Calculated properties

Compound & Space group & Case & Functional & Result & experiment \\
\hline
CaPtSn2 & Cmcm, #63 & - & r2SCAN meta-GGA & states at Fermi level with spin-orbit coupling 0.29 per eV per atom & - \\
Mg2MnAl3S8 & R-3m & at 600 K & r2SCAN meta-GGA & median free path (heat carriers) 20 nm; median speed (heat carriers) 3.8 km/s; median lifetime (heat carriers) 4.5 ps & - \\
molybdenum mononitride & P-62m, #189 & - & r2SCAN meta-GGA & density 8.464 g/cm³; mean distance to the nearest neighbour 2.029 Å; lattice constant a 5.132 Å; lattice constant c 2.837 Å; mean distance from the Mo site to its first shell of neighbours 2.103 Å & MoN (phase not stated): density 9180 kg/m³ \\
Cs2Na2CeS4 & C2/m, #12 & - & r2SCAN+rVV10 shifted to the HSE06 gap & refractive index at 589 nm (at 9° from c) 2.18; refractive index at 589 nm (nearly perpendicular to the bc plane) 2.38; refractive index at 589 nm (along b) 2.46 & - \\